We ran r²SCAN on NiCu7 (space group Fm-3m) and found that its 11 component of the elastic stiffness tensor in Voigt notation is 213 GPa, its 12 component of the elastic stiffness tensor in Voigt notation is 151 GPa and its 44 component of the elastic stiffness tensor in Voigt notation is 100 GPa.
When Fe6Ni5Cu (space group Cmmm) is calculated with r²SCAN, the 11 component of the elastic stiffness tensor in Voigt notation is 237 GPa, the 12 component of the elastic stiffness tensor in Voigt notation is 179 GPa, the 13 component of the elastic stiffness tensor in Voigt notation is 146 GPa, the 22 component of the elastic stiffness tensor in Voigt notation is 236 GPa, the 23 component of the elastic stiffness tensor in Voigt notation is 147 GPa and the 33 component of the elastic stiffness tensor in Voigt notation is 293 GPa.
We ran r²SCAN on Ba4Ag3Sn (space group Pmm2) and found that its 44 component of the elastic stiffness tensor in Voigt notation is 12.7 GPa, its 55 component of the elastic stiffness tensor in Voigt notation is 11.0 GPa and its 66 component of the elastic stiffness tensor in Voigt notation is 14.0 GPa.
When Dy2OS2 (space group P21/c) is calculated with r²SCAN, the 46 component of the elastic stiffness tensor in Voigt notation is -1.0 GPa.
We ran r²SCAN on Ni2TiAl (space group Fm-3m) and found that its 11 component of the elastic stiffness tensor in Voigt notation is 237 GPa, its 12 component of the elastic stiffness tensor in Voigt notation is 153 GPa and its 44 component of the elastic stiffness tensor in Voigt notation is 102 GPa.
When B2S2O9 (space group C2) is calculated with r²SCAN+rVV10, the 44 component of the elastic stiffness tensor in Voigt notation is 36.8 GPa, the 55 component of the elastic stiffness tensor in Voigt notation is 37.7 GPa, the 66 component of the elastic stiffness tensor in Voigt notation is 67.5 GPa, the 15 component of the elastic stiffness tensor in Voigt notation is 7.7 GPa, the 25 component of the elastic stiffness tensor in Voigt notation is -27.7 GPa and the 35 component of the elastic stiffness tensor in Voigt notation is -1.6 GPa.
When Hf5ZnIn4 (space group P4/mmm) is calculated with r²SCAN, the 11 component of the elastic stiffness tensor in Voigt notation is 184 GPa, the 12 component of the elastic stiffness tensor in Voigt notation is 62.7 GPa, the 13 component of the elastic stiffness tensor in Voigt notation is 83.2 GPa, the 33 component of the elastic stiffness tensor in Voigt notation is 152 GPa, the 44 component of the elastic stiffness tensor in Voigt notation is 78.8 GPa and the 66 component of the elastic stiffness tensor in Voigt notation is 42.1 GPa.
When Sr3Rh4Ge4 (space group I-43m) is calculated with r²SCAN, the 11 component of the elastic stiffness tensor in Voigt notation is 170 GPa, the 12 component of the elastic stiffness tensor in Voigt notation is 67.6 GPa and the 44 component of the elastic stiffness tensor in Voigt notation is 39.4 GPa.
When Ba2Zn2Ga (space group C2/m) is calculated with r²SCAN, the 11 component of the elastic stiffness tensor in Voigt notation is 47.9 GPa, the 12 component of the elastic stiffness tensor in Voigt notation is 24.9 GPa, the 13 component of the elastic stiffness tensor in Voigt notation is 11.5 GPa, the 22 component of the elastic stiffness tensor in Voigt notation is 34.2 GPa, the 23 component of the elastic stiffness tensor in Voigt notation is 15.3 GPa and the 33 component of the elastic stiffness tensor in Voigt notation is 45.1 GPa.
We ran r²SCAN on Sr3W2O9 (space group C2/c) and found that its 11 component of the elastic stiffness tensor in Voigt notation is 229 GPa, its 12 component of the elastic stiffness tensor in Voigt notation is 64.3 GPa, its 13 component of the elastic stiffness tensor in Voigt notation is 63.9 GPa, its 22 component of the elastic stiffness tensor in Voigt notation is 179 GPa, its 23 component of the elastic stiffness tensor in Voigt notation is 54.1 GPa and its 33 component of the elastic stiffness tensor in Voigt notation is 192 GPa.
We ran r²SCAN+U on La11V4O26 (space group P-1) and found that its 44 component of the elastic stiffness tensor in Voigt notation is 45.1 GPa, its 55 component of the elastic stiffness tensor in Voigt notation is 42.0 GPa, its 66 component of the elastic stiffness tensor in Voigt notation is 40.4 GPa, its 14 component of the elastic stiffness tensor in Voigt notation is -7.9 GPa, its 15 component of the elastic stiffness tensor in Voigt notation is 2.2 GPa and its 16 component of the elastic stiffness tensor in Voigt notation is -3.3 GPa.
We ran r²SCAN+U on Ba2MoF7 (space group P1) and found that its 24 component of the elastic stiffness tensor in Voigt notation is 7.6 GPa, its 25 component of the elastic stiffness tensor in Voigt notation is 0.4 GPa, its 26 component of the elastic stiffness tensor in Voigt notation is -2.1 GPa, its 34 component of the elastic stiffness tensor in Voigt notation is 5.9 GPa, its 35 component of the elastic stiffness tensor in Voigt notation is 2.5 GPa and its 36 component of the elastic stiffness tensor in Voigt notation is 0.1 GPa.